DFT results

GaIn2BP4 (Pm) by HSE06 => volume of the unit cell 161.3 Å³, number of atoms in the cell 8
Sn2S3Te (Imm2, No. 44) by PET-OMAD-S (machine-learned potential) => conventional cell volume 605.4 Å³, number of formula units Z 4
La2AsSe (R-3m) by PBEsol => unit cell volume (hexagonal axes) 335.2 Å³, number of atoms in the cell 12
CsMgPuF6 (Imma, No. 74) by r²SCAN => unit cell volume 607.7 Å³, number of atoms in the cell 36